Calculated properties

Calculations on Mn3Cr2V(PO4)6 (P1, no. 1) with r2SCAN+U yield a hole mass 11° off [10−1] of 14 m₀ and a hole mass 9° off [1−11] of 42 m₀.